| crystal | space group | case | functional | result |
|---|---|---|---|---|
| KAuCl2 | P63/mmc | (11-20) surface, 12.4 Å film | DFT (r2SCAN) | mean distance to the nearest neighbour 2.476 Å; distance between the film's outermost nuclei 9.695 Å; shortest distance between two atoms 2.269 Å |
| V3Se2S4 | P3m1 | - | r2SCAN+rVV10 | energy above hull 66 meV/atom; cohesive energy 4.58 eV/atom; density 4.23 g/cm³ |